Compound & Space group & Theory & Remark & Result \\
\hline
CsKOsO4 & I-4 & DFT-HSE06 & - & unit cell volume (Z = 2) 370.7 Å³ \\
Al$_{3}$Pd$_{2}$U & P6/mmm & DFT-r2SCAN & not the ground state & volume of the unit cell 106.0 Å³; number of formula units Z 1; volume per atom 17.67 Å³ \\
orthorhombic SrPtBi & Pnma & r2SCAN+rVV10 & - & unit cell volume (12 atoms) 307.3 Å³ \\
hexagonal SrYScO$_{4}$ & P-62m & DFT-r2SCAN & - & conventional cell volume (21 atoms) 277.4 Å³ \\
CsKPt3Se4 & Fmm2 & r2SCAN+rVV10 & - & unit cell volume 978.1 Å³; number of atoms in the cell 36 \\
trigonal Cd$_{5}$MgS$_{5}$Se & P3m1 & DFT-PBEsol & - & unit cell volume (Z = 1) 299.0 Å³ \\
InGaAlN3 & P63mc & DFT-r2SCAN & - & unit cell volume (Z = 2) 148.8 Å³ \\
ReO3-type tungsten(VI) oxide & - & DFT-r2SCAN & - & unit cell volume (4 atoms) 54.72 Å³ \\